{"compound": "Ca2SnMoO6", "space_group": "P21/c", "method": "r2SCAN meta-GGA", "magnetic moment [Bohr magnetons per atom]": 0.20}
{"compound": "BaFeSeO6", "space_group": "P312", "method": "GGA-PBEsol", "magnetic moment [Bohr magnetons per atom]": 0.22}
{"compound": "orthorhombic CrFeP", "space_group": "Pnma, no. 62", "method": "r2SCAN meta-GGA", "magnetic moment [Bohr magnetons per atom]": 0.00}
{"compound": "Np2Ti2O5S2", "space_group": "I4/mmm", "method": "r2SCAN meta-GGA", "magnetic moment [Bohr magnetons per atom]": 0.73}
{"compound": "hexagonal NdHI2", "space_group": "P63/mmc, no. 194", "system": "+2.25% shear deformation between [11-20] and [0001]", "method": "DFT-LDA", "magnetic moment [Bohr magnetons per atom]": 0.75}
{"compound": "CrV2O2F4", "space_group": "Pmn21", "method": "r²SCAN+U", "magnetic moment [Bohr magnetons per atom]": 0.89}
{"compound": "monoclinic Rb3AmP2S8", "space_group": "P21, no. 4", "method": "r²SCAN+rVV10", "magnetic moment [Bohr magnetons per atom]": 0.43}
{"compound": "hexagonal Ba3YbRuIrO9", "space_group": "P63mc, no. 186", "method": "r2SCAN meta-GGA", "magnetic moment [Bohr magnetons per atom]": 0.00}
{"compound": "Pb2Hf4O11", "space_group": "P-1", "method": "r2SCAN meta-GGA", "magnetic moment [Bohr magnetons per atom]": 0.00}
{"compound": "monoclinic Mg2BeO3", "space_group": "C2/c, no. 15", "method": "r2SCAN meta-GGA", "magnetic moment [Bohr magnetons per atom]": 0.00}
{"compound": "rhombohedral KTlV2Br8", "space_group": "R-3, no. 148", "method": "r²SCAN+U+rVV10", "magnetic moment [Bohr magnetons per atom]": 0.00}
{"compound": "monoclinic rhodium diarsenide (RhAs2)", "space_group": "P21/c, no. 14", "method": "r²SCANh", "magnetic moment [Bohr magnetons per atom]": 0.00}
{"compound": "hexagonal tungsten dinitride (WN2)", "space_group": "P-6m2, no. 187", "method": "r2SCAN meta-GGA", "magnetic moment [Bohr magnetons per atom]": 0.00}
{"compound": "monoclinic NaMnP2O7", "space_group": "P21, no. 4", "method": "r²SCAN+U", "magnetic moment [Bohr magnetons per atom]": 0.36}
{"compound": "tetragonal ZnIn2GeN4", "space_group": "I-42m, no. 121", "method": "r²SCAN+rVV10", "magnetic moment [Bohr magnetons per atom]": 0.00}
{"compound": "hexagonal Hf3Ti2Ge3", "space_group": "P63/mcm, no. 193", "method": "GGA-PBEsol", "magnetic moment [Bohr magnetons per atom]": 0.00}
{"compound": "cubic ordered InAs0.25P0.75", "space_group": "P-43m, no. 215", "method": "r²SCAN+rVV10", "magnetic moment [Bohr magnetons per atom]": 0.00}
{"compound": "cubic In2WN4", "space_group": "Fd-3m, no. 227", "method": "r2SCAN meta-GGA", "magnetic moment [Bohr magnetons per atom]": 0.00}
{"compound": "IrTa3O9", "space_group": "P6322", "method": "r2SCAN meta-GGA", "magnetic moment [Bohr magnetons per atom]": 0.00}
{"compound": "tetragonal Fe2CoAlC", "space_group": "P4/mmm, no. 123", "method": "DFT-LDA", "magnetic moment [Bohr magnetons per atom]": 0.10}
{"compound": "CoCr4Te8", "space_group": "P-3m1", "method": "r2SCAN meta-GGA", "magnetic moment [Bohr magnetons per atom]": 0.90}
{"compound": "FePtF6", "space_group": "P-31c", "method": "GGA-PBEsol", "magnetic moment [Bohr magnetons per atom]": 0.50}
{"compound": "orthorhombic Cr2Co3Ir3", "space_group": "Fmmm, no. 69", "method": "GGA-PBEsol", "remark": "doubtful", "magnetic moment [Bohr magnetons per atom]": 0.14}
{"compound": "rhombohedral Rb2Mg3CdF12", "space_group": "R-3m, no. 166", "method": "r2SCAN meta-GGA", "magnetic moment [Bohr magnetons per atom]": 0.11}